{"formula": "tetragonal Cu2La2Ba4O9", "sg": "No. 118", "xc": "DFT (r2SCAN)", "m_e* along c [m0]": 1.1}
{"formula": "SnMoF6", "sg": "C2/m", "xc": "r²SCAN+U", "m_e* along b [m0]": 5.5}
{"formula": "TeSe3O9", "sg": "Cc", "xc": "DFT (r2SCAN)", "effective electron mass at 13° to the a direction [m0]": 2.1, "electron m* at 13° relative to the a–b plane normal [m0]": 3.1, "m_e* along b [m0]": 5.6}
{"formula": "triclinic C14H12Br2N8O4Pd", "sg": "No. 2", "xc": "r²SCAN+rVV10", "electron mass 6° off the [110] direction [m0]": 1.8, "electron effective mass m_e* at 13° from c [m0]": 3.6, "electron mass 18° off the [1−10] direction [m0]": 30}
{"formula": "monoclinic RhBa6As2Cl3", "sg": "No. 12", "xc": "r²SCAN+rVV10", "electron mass 8° off the [101] direction [m0]": 2.2, "electron mass 8° off the [10−1] direction [m0]": 3.3, "m_e* along b [m0]": 6.3}
{"formula": "monoclinic GaP3O9 (gallium metaphosphate)", "sg": "No. 9", "xc": "DFT (r2SCAN)", "effective electron mass at 18° to the a direction [m0]": 0.53, "m_e* along b [m0]": 0.55, "electron m* at 18° relative to the a–b plane normal [m0]": 0.56}
{"formula": "monoclinic In2Ba7Se6F8", "sg": "No. 12", "xc": "DFT (r2SCAN)", "m_e* along b [m0]": 0.19, "electron effective mass m_e* at 2° from c [m0]": 0.67, "electron eff. mass (2° off the (100) normal) [m0]": 2.6}
{"formula": "orthorhombic Al5Sb3Te3", "sg": "No. 25", "xc": "r²SCAN+rVV10", "m_e* along a [m0]": 0.28, "m_e* along c [m0]": 0.52, "m_e* along b [m0]": 0.54}
{"formula": "trigonal CdLiNaTe2", "sg": "No. 156", "xc": "r²SCAN+rVV10", "m_n* parallel to the (001) plane [m0]": 0.14, "m_e* along c [m0]": 0.21}
{"formula": "C6H4BrCu2N5", "sg": "Cc", "xc": "r²SCAN+rVV10", "m_e* along a [m0]": 2.3, "m_e* along b [m0]": 10, "out-of-plane (⊥ ab) electron effective mass m* [m0]": 32}
{"formula": "mixed-valence perovskite AuCsBr3", "xc": "r²SCAN+rVV10", "m_n* parallel to the (001) plane [m0]": 0.12}
{"formula": "trigonal OsPbBaO6", "sg": "No. 149", "xc": "DFT (r2SCAN)", "m_n* parallel to the (001) plane [m0]": 2.4, "m_e* along c [m0]": 4.0}
{"formula": "monoclinic Ni(OH)2 (nickelous hydroxide)", "sg": "No. 8", "xc": "r²SCAN+U", "electron eff. mass (11° off the (100) normal) [m0]": 0.49, "electron effective mass m_e* at 11° from c [m0]": 0.51, "m_e* along b [m0]": 0.54}
{"formula": "tetragonal Ni3Nd4O8", "sg": "No. 139", "xc": "r²SCAN+U", "m_n* parallel to the (001) plane [m0]": 1.7, "m_e* along c [m0]": 9.2}
{"formula": "trigonal Ag2TmGdO4", "sg": "No. 164", "xc": "DFT (r2SCAN)", "m_n* parallel to the (001) plane [m0]": 0.87, "m_e* along c [m0]": 0.39}
{"formula": "monoclinic TiSc2K3Te6", "sg": "No. 12", "xc": "r²SCAN+rVV10", "effective electron mass at 4° to the a direction [m0]": 2.3, "m_e* along b [m0]": 2.5, "electron m* at 4° relative to the a–b plane normal [m0]": 4.0}
{"formula": "monoclinic PuTl2O2Cl4", "sg": "No. 12", "xc": "r²SCAN+rVV10", "m_e* along b [m0]": 7.4}
{"formula": "tetragonal NH4AgMoS4", "sg": "No. 82", "xc": "r²SCAN+rVV10", "m_n* parallel to the (001) plane [m0]": 1.9, "m_e* along c [m0]": 2.8}
{"formula": "tetragonal SnCs3F7", "sg": "No. 127", "xc": "DFT (r2SCAN)", "m_n* parallel to the (001) plane [m0]": 0.68, "m_e* along c [m0]": 0.69}
{"formula": "RbMgPdCl6", "sg": "C2", "xc": "r²SCAN+rVV10", "m_e* along b [m0]": 5.8, "electron mass 3° off the [101] direction [m0]": 7.1, "electron mass 10° off the [10−1] direction [m0]": 40}
{"formula": "monoclinic C4H8Cl2CoO2", "sg": "No. 15", "xc": "r²SCAN+rVV10", "m_e* along c [m0]": 7.1}
{"formula": "rhombohedral Sr3LiSbO6", "sg": "No. 167", "xc": "DFT (r2SCAN)", "m_n* parallel to the (001) plane [m0]": 0.45, "m_e* along c [m0]": 0.41}
{"formula": "tetragonal AuAgRb2Cl6", "sg": "No. 139", "xc": "r²SCAN+rVV10", "m_n* parallel to the (001) plane [m0]": 0.23}
{"formula": "monoclinic Cu2S3O12", "sg": "No. 15", "xc": "DFT (r2SCAN)", "electron eff. mass (9° off the (100) normal) [m0]": 1.1, "m_e* along b [m0]": 9.0}